1. K3Ni2SbO6 (C2/m, no. 12): r2SCAN+U nearest neighbours (Sb–O) 2.02 Å, nearest neighbours (Ni–O) 2.13 Å, nearest neighbours (K–O) 2.63 Å
2. Sr2GaSnN (P2_1/m, no. 11): r2SCAN+rVV10 nearest neighbours (Ga–N) 1.87 Å, nearest neighbours (Sr–N) 2.49 Å, nearest neighbours (Ga–Sn) 2.61 Å